Calculated properties

* Nb₂B₃(010) contact on AlN(112̄0), coincidence cell 2: r2SCAN+rVV10 with HSE06 band edges (remark: this method failed a lab check: a barrier's change between two metals on one substrate) electron barrier 2.44 eV, hole barrier 3.21 eV
* LaZn(111) contact on NaRhO₂(0001): r2SCAN+rVV10 with HSE06 band edges (remark: this method failed a lab check: a barrier's change between two metals on one substrate) electron barrier 0.32 eV, hole barrier 2.93 eV
* PtCoO₂(011̄2) contact on monoclinic ZrO₂(111̄): r2SCAN+rVV10 with HSE06 band edges (remark: this method failed a lab check: a barrier's change between two metals on one substrate) electron barrier 2.12 eV, hole barrier 3.09 eV
* AlTi₄N₃(0001) contact on trigonal La₂O₃(0001): r2SCAN+rVV10 with HSE06 band edges (remark: this method failed a lab check: a barrier's change between two metals on one substrate) electron barrier 0.86 eV, hole barrier 4.41 eV